compound  space group  system  theory  result
ScZr2Ir3  P4/mmm  -  DFT-r2SCAN  N(EF) including spin-orbit coupling 0.62 per eV per atom; SOC-corrected cohesive energy 6.66 eV/atom
monoclinic HfO2  P21/c  C–Y defect pair (C_{O}–Y_{Hf})  DFT-HSE06  trap level Et − Ev (2−/3−) 3.65 eV; trap depth Ec − Et (2−/3−) 2.04 eV